DFT results

Zn2HgCdSe4 (Cm) was studied in DFT-PBEsol, where its volume of the unit cell equals 406.3 Å³, its number of formula units Z equals 2 and its volume per atom equals 25.40 Å³.
Within DFT-PBE, LaIn3B4O12 (R32) is found to have a unit cell volume (hexagonal axes, 60 atoms) of 713.2 Å³.
VTiO4 (Pm) was studied in r2SCAN+U, where its unit cell volume (24 atoms) equals 271.0 Å³.
Within DFT-PBEsol, GaRh2B2 (I4/mmm) is found to have a conventional cell volume (Z = 2) of 109.3 Å³.
Within r2SCAN+rVV10, CsTi18B18O6N6 (P-62m) is found to have a conventional cell volume of 505.7 Å³ and a number of atoms in the cell of 49.
hafnium indium carbide MAX phase (P63/mmc) was studied in DFT-PBEsol, where its unit cell volume (8 atoms) equals 137.8 Å³ and its volume per atom equals 17.22 Å³.
HfTiCP (P3m1) was studied in DFT-PBEsol, where its unit cell volume equals 54.47 Å³ and its number of atoms in the cell equals 4.
Within PBE+D3(BJ), Sn3VS7Se (P3m1) is found to have a volume of the unit cell of 260.1 Å³ and a number of atoms in the cell of 12.